Simulation summary

Within DFT (PBEsol), rhombohedral TlBiF6 (R-3m, rhombohedral) is found to have a volume of the conventional unit cell (hexagonal axes) of 421.1 Å³ and a number of atoms in the cell of 24.
Within DFT (PBEsol), orthorhombic Mg3SeS2 (Cmcm, orthorhombic) is found to have a volume of the conventional unit cell of 442.1 Å³ and a number of formula units Z of 4.
Within DFT (PBE), monoclinic ordered Sn1.5Ge0.5SiN4 (Pm, monoclinic) is found to have a unit cell volume of 196.2 Å³, a number of atoms in the cell of 14 and a volume per atom of 14.01 Å³.
monoclinic Nb2TaV2Al (C2/m, monoclinic) was studied in DFT (PBEsol), where its unit cell volume equals 190.3 Å³ and its number of atoms in the cell equals 12.
wurtzite CdTe (P63mc, hexagonal) was studied in SevenNet-0+D3(BJ) (machine-learned potential), where its volume of the conventional unit cell (4 atoms) equals 139.2 Å³.
Within PET-OMat-S (machine-learned potential), cubic Sc4CN3 (Pm-3m, cubic) is found to have a volume of the unit cell (Z = 1) of 94.74 Å³.
PdPtTe2Se2 (P2/m) was studied in PET-OMat-S (machine-learned potential), where its unit cell volume (Z = 1) equals 141.6 Å³.
Within rev-vdW-DF2, orthorhombic TeS2 (P212121, orthorhombic) is found to have a volume of the unit cell (12 atoms) of 326.1 Å³ and a volume per atom of 27.18 Å³.